Compound  Symmetry  experiment  Theory  Result
SiNHCl7  P1  -  r2SCAN+rVV10  calculated density 1.86 g cm⁻³; energy relative to competing phases 215 meV/atom; E_coh 2.82 eV atom⁻¹
lithium copper sulfide LiCu3S2  P21  -  DFT-r2SCAN  calculated density 4.11 g cm⁻³; energy relative to competing phases 57 meV/atom; E_coh 3.68 eV atom⁻¹
MnFe6NiN2  Fm-3m  -  DFT-r2SCAN  calculated density 7.25 g cm⁻³; energy relative to competing phases 124 meV/atom; E_coh 4.60 eV atom⁻¹; density of states at the Fermi energy 0.68 per eV per atom
Hf3Bi intermetallic  I4/mmm  -  DFT-r2SCAN  calculated density 13.67 g cm⁻³; E_coh 5.39 eV atom⁻¹; density of states at the Fermi energy 0.951 per eV per atom
cubic KPbCl3  -  -  r2SCAN+rVV10  calculated density 3.32 g cm⁻³; energy relative to competing phases 146 meV/atom; E_coh 3.24 eV atom⁻¹
sodium aluminum fluoride Na3Al2F9  R-3m  -  DFT-r2SCAN  calculated density 3.15 g cm⁻³; energy relative to competing phases 68 meV/atom; E_coh 4.78 eV atom⁻¹
wülfingite (zinc hydroxide)  -  density = 3.053 g/cm³ (ε)  DFT-r2SCAN  calculated density 3.15 g cm⁻³; energy relative to competing phases -1 meV/atom; E_coh 3.65 eV atom⁻¹
BaSrGe2O6  C2/c  -  DFT-r2SCAN  calculated density 4.89 g cm⁻³; energy relative to competing phases 46 meV/atom; E_coh 5.34 eV atom⁻¹
K2OsO2(OH)4  I4/mmm  -  r2SCAN+rVV10  calculated density 4.57 g cm⁻³; energy relative to competing phases 240 meV/atom; E_coh 3.96 eV atom⁻¹
hexagonal close-packed lithium  -  density = 0.544 g/cm³ (hcp, 78 K, X-ray diffraction); Li (bcc, Im-3m): cohesive energy = 1.65 eV per atom  DFT-r2SCAN  calculated density 0.55 g cm⁻³; energy relative to competing phases -1 meV/atom; E_coh 1.58 eV atom⁻¹; density of states at the Fermi energy 0.46 per eV per atom
potassium strontium uranium oxide K4SrU3O12  Im-3m  -  DFT-PBE  calculated density 5.66 g cm⁻³; energy relative to competing phases -12 meV/atom; E_coh 5.90 eV atom⁻¹
Th2Ir2In intermetallic  P4/mbm  -  DFT-r2SCAN  calculated density 13.83 g cm⁻³; energy relative to competing phases 31 meV/atom; E_coh 6.63 eV atom⁻¹; density of states at the Fermi energy 0.58 per eV per atom
LiMgCo2P2  P-3m1  -  DFT-PBE  calculated density 4.56 g cm⁻³; E_coh 3.89 eV atom⁻¹; density of states at the Fermi energy 0.52 per eV per atom
lead magnesium uranium oxide Pb2MgUO6  R3  -  DFT-r2SCAN  calculated density 9.05 g cm⁻³; energy relative to competing phases 41 meV/atom; E_coh 5.40 eV atom⁻¹
zirconium sulfide Zr2S3  C2/m  Zr2S3 (phase not stated): density = 4.29 g/cm³  DFT-r2SCAN  calculated density 4.51 g cm⁻³; E_coh 5.92 eV atom⁻¹; density of states at the Fermi energy 0.469 per eV per atom
mercury  I4/mcm  Hg (solid, R-3m): density = 14.19 g/cm³ (solid, below melting point), cohesive energy = 0.69 eV per atom  DFT-PBE  calculated density 10.28 g cm⁻³; energy relative to competing phases -12 meV/atom; E_coh 0.18 eV atom⁻¹
LiYPb intermetallic  F-43m  -  DFT-r2SCAN  calculated density 5.76 g cm⁻³; energy relative to competing phases 178 meV/atom; E_coh 3.34 eV atom⁻¹
LiGeN2  Pna21  -  DFT-r2SCAN  calculated density 3.84 g cm⁻³; energy relative to competing phases 382 meV/atom; E_coh 3.84 eV atom⁻¹; density of states at the Fermi energy 0.02 per eV per atom
BaMg4Sb2Te2  R-3m  -  rev-vdW-DF2  calculated density 4.56 g cm⁻³
Pt2B  Pnnm  -  DFT-r2SCAN  calculated density 16.95 g cm⁻³; E_coh 6.14 eV atom⁻¹; density of states at the Fermi energy 0.205 per eV per atom
TlI-type AgCl  Cmcm  AgCl (Fm-3m): cohesive energy = 127 kcal/mol; AgCl (cerargyrite, Fm-3m): density = 5.6 g/cm³  r2SCAN+rVV10  calculated density 6.01 g cm⁻³; energy relative to competing phases 20 meV/atom; E_coh 2.89 eV atom⁻¹
bismuth aluminum sulfide BiAlS3  Ama2  -  r2SCAN+rVV10  calculated density 4.30 g cm⁻³; energy relative to competing phases 51 meV/atom; E_coh 3.91 eV atom⁻¹
cubic rubidium antimonide  Fm-3m  Rb3Sb (cubic): density = 3.64 g/cm³ (X-ray density)  DFT-r2SCAN  calculated density 3.63 g cm⁻³; energy relative to competing phases 13 meV/atom; E_coh 1.70 eV atom⁻¹
strontium platinum silicide Sr4Pt3Si5  P-6m2  -  DFT-r2SCAN  calculated density 6.43 g cm⁻³; energy relative to competing phases 50 meV/atom; E_coh 4.87 eV atom⁻¹; density of states at the Fermi energy 0.42 per eV per atom